{"compound": "tetragonal ordered Hg₀.₅Zn₀.₅Se", "space_group": "P-4m2, No. 115", "method": "r2SCAN+rVV10 shifted to the HSE06 gap", "refractive index at 589 nm (across c)": 2.93, "refractive index at 589 nm (along c)": 3.07}